- ordered Sn0.5Ge0.5Se2 [C2/m], ε_biax = +0.75% in the (100) plane: r²SCAN+D3(BJ) lattice constant a 13.83 Å, lattice constant b 3.745 Å, lattice constant c 6.490 Å, density 5.657 g/cm³, mean distance to the nearest neighbour 2.602 Å, shortest distance from Se to its first shell of neighbours 2.570 Å
- Hf2SnC (hafnium tin carbide) [R3m]: r2SCAN (remark: without LO-TO splitting) highest zone-center phonon 582 cm-1